TiLuTeO6 (space group #149) was studied in DFT-PBE, where its unit-cell volume equals 113.6 Å³ and its number of atoms in the cell equals 9. Within DFT (r2SCAN), BaAg3In3 (space group Pmmn) is found to have a unit-cell volume (14 atoms) of 345.2 Å³.